1. MnTaTe4 [P2/m]: r²SCAN+rVV10 energy above the ground-state hull 43 meV per atom, crystal binding energy relative to isolated atoms 4.01 eV atom⁻¹, N(EF) 0.38 per eV per atom, Sommerfeld constant without mass enhancement 5.34 mJ/(mol K²), ρ 7.39 g/cm^3, ΔHf (incl. SOC) -0.379 eV atom⁻¹
2. ScNi4Ag [F-43m]: r2SCAN energy above the ground-state hull 1 meV per atom, crystal binding energy relative to isolated atoms 4.52 eV atom⁻¹, N(EF) 0.79 per eV per atom, Sommerfeld constant without mass enhancement 11.10 mJ/(mol K²), ρ 8.29 g/cm^3
3. Ba2AgAu6Si [R-3m]: r2SCAN energy above the ground-state hull 57 meV per atom, crystal binding energy relative to isolated atoms 3.73 eV atom⁻¹, N(EF) 0.40 per eV per atom, Sommerfeld constant without mass enhancement 9.5 mJ/(mol K²), ρ 10.75 g/cm^3, ΔHf (incl. SOC) -0.512 eV atom⁻¹
4. YMo2Ga2 [I4/mmm]: r2SCAN energy above the ground-state hull 107 meV per atom, crystal binding energy relative to isolated atoms 4.57 eV atom⁻¹, N(EF) 0.28 per eV per atom, Sommerfeld constant without mass enhancement 3.35 mJ/(mol K²), ρ 7.69 g/cm^3
5. Ba6MgZn2 [Immm]: r2SCAN energy above the ground-state hull 27 meV per atom, crystal binding energy relative to isolated atoms 1.96 eV atom⁻¹, N(EF) 0.79 per eV per atom, Sommerfeld constant without mass enhancement 16.74 mJ/(mol K²), ρ 3.89 g/cm^3
6. Ti3PtN [R-3c]: r2SCAN energy above the ground-state hull 0.0 meV per atom, crystal binding energy relative to isolated atoms 6.26 eV atom⁻¹, N(EF) 0.54 per eV per atom, Sommerfeld constant without mass enhancement 6.35 mJ/(mol K²), ρ 8.60 g/cm^3, ΔHf (incl. SOC) -1.360 eV atom⁻¹
7. Eu5Zr3S12 [P-62m]: r2SCAN energy above the ground-state hull 0.0 meV per atom, crystal binding energy relative to isolated atoms 5.30 eV atom⁻¹, N(EF) 0.94 per eV per atom, Sommerfeld constant without mass enhancement 44.2 mJ/(mol K²), ρ 5.06 g/cm^3
8. SmCr2Si2 [I4/mmm]: r2SCAN energy above the ground-state hull 0.0 meV per atom, N(EF) 0.42 per eV per atom, Sommerfeld constant without mass enhancement 4.90 mJ/(mol K²), ρ 5.89 g/cm^3, μ_net without 4f moments 0.00 μB per formula unit